Calculated properties

Task: estimate the r2SCAN+rVV10, harmonic result for hexagonal CaRa2Cl6 (P-62m, hexagonal).
Answer: ratio of upper to lower edge energy of the lowest-energy phonon gap with the r2SCAN meta-GGA (taken as 1 if gapless) 1, zero-point energy (ZPE) calculated with r2SCAN 23.9 meV atom⁻¹, DFT (r2SCAN) vibrational entropy at T = 298 K 361.8 J/(mol K) and Cv (r2SCAN, harmonic, T = 298 K) 216.0 J/(mol K)

Task: estimate the DFT-PBEsol result for hexagonal AuScO2 (P63/mmc, hexagonal).
Answer: lowest q = 0 optical phonon frequency ν_opt (minus sign if imaginary) 50.02 cm⁻¹, linear CTE α_avg (300 K) 4.662 10⁻⁶/K, CTE perpendicular to c at room temperature 8.855 10⁻⁶/K, c-axis coefficient of thermal expansion (CTE) at room temperature -3.725 10⁻⁶/K, overall Grueneisen parameter (T = 300 K) 0.805 and constant-pressure heat capacity (Cp) at room temperature 80.52 J/(mol K)

Task: estimate the PBEsol, harmonic result for Ca2ReH6 (Fm-3m) (element: H).
Answer: PBEsol first phonon gap edge ratio (upper/lower, 1 if gapless) 1.91, E_ZPE from PBEsol phonons 125.6 meV atom⁻¹, phonon entropy at 298 K calculated with the PBEsol functional 136.8 J/(mol K), PBEsol hydrogen phonon band center 937 cm⁻¹, hydrogen mean force constant ⟨F⟩ calculated with PBEsol 70 N/m and one-dimensional root mean square displacement of hydrogen atoms at 0 K (PBEsol) 0.1562 angstrom

In the lab, ZnTe (F-43m) at ambient pressure shows a linear thermal expansion coefficient of 8.2 10⁻⁶/K (300 K) and a standard entropy of 79.496 J/(mol K). In the lab, ZnTe (cubic, F-43m) at ambient pressure shows a heat capacity of 51 J/(mol K) (300 K). In the lab, ZnTe (zincblende, F-43m) at ambient pressure shows a Grüneisen parameter of 0.07 (low-temperature limit, from thermal expansion).
Q: What does DFT-PBEsol give for ZnTe (F-43m) (at 2 GPa)?
A: The linear CTE α_avg (300 K) is 5.988 10⁻⁶/K, the overall Grueneisen parameter (T = 300 K) is 0.726, the constant-pressure heat capacity (Cp) at room temperature is 48.04 J/(mol K) and the 298.15 K entropy is 80.60 J/(mol K).

Experimentally, MgS (Fm-3m) has a linear thermal expansion coefficient of 14.6 10⁻⁶/K (cubic), a heat capacity of 45.6 J/(mol K) (298 K) and a standard entropy of 50.33 J/(mol K) (298.15 K).
Task: estimate the PET-OMAD-S (machine-learned potential) result for niningerite (magnesium sulfide) (MgS).
Answer: linear CTE α_avg (300 K) 19.39 10⁻⁶/K, overall Grueneisen parameter (T = 300 K) 1.939, constant-pressure heat capacity (Cp) at room temperature 46.64 J/(mol K) and 298.15 K entropy 50.78 J/(mol K)

Task: estimate the PET-MAD, harmonic, on a structure that the potential relaxed and DFT didn't result for tetragonal Be2KSb2 (I4/mmm, tetragonal).
Answer: ω_upper/ω_lower of the lowest phonon gap (MLIP, 1 if none) 1.85, zero-point vibrational energy (ZPVE) from a machine-learning interatomic potential 36.6 meV atom⁻¹ and MLIP vibrational entropy S_vib at 298 K 171.5 J/(mol K)

Task: estimate the DFT-PBEsol result for rhombohedral GaBAs2 (R3m, rhombohedral).
Answer: 298.15 K entropy 99.12 J/(mol K)

Q: What does a learned potential, harmonic, on a structure that the potential relaxed and DFT didn't give for Hf2In5 (P4/mbm)?
A: The ω_upper/ω_lower of the lowest phonon gap (MLIP, 1 if none) is 1, the zero-point vibrational energy (ZPVE) from a machine-learning interatomic potential is 20.7 meV atom⁻¹ and the MLIP vibrational entropy S_vib at 298 K is 296.1 J/(mol K).

As measured, CdTe (F-43m) has a linear thermal expansion coefficient of 4.7 10⁻⁶/K (300 K), a Grüneisen parameter of -0.85 (limit T to 0 K, from thermal data), a heat capacity of 49.2 J/(mol K) (cubic, 300 K) and a standard entropy of 100.4 J/(mol K) (298 K).
Q: What does DFT (LDA) give for cubic cadmium telluride (CdTe)?
A: The linear CTE α_avg (300 K) is 4.398 10⁻⁶/K, the overall Grueneisen parameter (T = 300 K) is 0.503, the constant-pressure heat capacity (Cp) at room temperature is 48.68 J/(mol K) and the 298.15 K entropy is 92.96 J/(mol K).

Task: estimate the a learned potential, harmonic, at constant volume, on a structure that the potential relaxed and DFT didn't result for GdAlO3 (R-3c).
Answer: harmonic heat capacity at 298 K by a learned potential 90.5 J/(mol K)

Task: estimate the DFT-PBEsol result for half-Heusler PtMgSb.
Answer: lowest q = 0 optical phonon frequency ν_opt (minus sign if imaginary) 137.0 cm⁻¹, linear CTE α_avg (300 K) 11.33 10⁻⁶/K, overall Grueneisen parameter (T = 300 K) 1.804, constant-pressure heat capacity (Cp) at room temperature 73.08 J/(mol K) and 298.15 K entropy 109.11 J/(mol K)

Experimentally, PdO (P42/mmc) at ambient pressure has a heat capacity of 31.4 J/(mol K) (298 K) and a standard entropy of 39.3 J/(mol K) (298 K).
Task: estimate the DFT-PBEsol result for tetragonal PdO (P42/mmc) (at 5 GPa).
Answer: lowest q = 0 optical phonon frequency ν_opt (minus sign if imaginary) 160.2 cm⁻¹, overall Grueneisen parameter (T = 300 K) 0.997, constant-pressure heat capacity (Cp) at room temperature 37.78 J/(mol K) and 298.15 K entropy 39.48 J/(mol K)

Q: What does PBEsol, harmonic give for half-Heusler lithium zinc antimonide (LiZnSb) (element: Sb)?
A: The PBEsol first phonon gap edge ratio (upper/lower, 1 if gapless) is 1.73, the E_ZPE from PBEsol phonons is 32.3 meV atom⁻¹, the phonon entropy at 298 K calculated with the PBEsol functional is 105.0 J/(mol K), the PBEsol harmonic phonon heat capacity CV at 298 K is 69.6 J/(mol K), the PBEsol antimony phonon band center is 110 cm⁻¹ and the one-dimensional root mean square displacement of antimony atoms at 298 K (PBEsol) is 0.108 angstrom.

Q: What does PBEsol, quasi-harmonic to first order, at constant pressure give for hexagonal NbLiB4 (P6/mmm, hexagonal)?
A: The constant-pressure heat capacity at room temperature calculated with PBEsol is 95.4 J/(mol K).

In the lab, Li2S (Fm-3m) at ambient pressure shows a standard entropy of 15 cal/(mol K) (298 K).
Q: What does DFT-PBEsol give for cubic lithium sulfide (Li2S) (at 10 GPa)?
A: The lowest q = 0 optical phonon frequency ν_opt (minus sign if imaginary) is 443.5 cm⁻¹, the linear CTE α_avg (300 K) is 10.58 10⁻⁶/K, the overall Grueneisen parameter (T = 300 K) is 0.998, the constant-pressure heat capacity (Cp) at room temperature is 57.48 J/(mol K) and the 298.15 K entropy is 48.00 J/(mol K).

Q: What does PBEsol, quasi-harmonic to first order, at constant pressure give for GaAl4 (Cmcm)?
A: The constant-pressure heat capacity at room temperature calculated with PBEsol is 122.5 J/(mol K).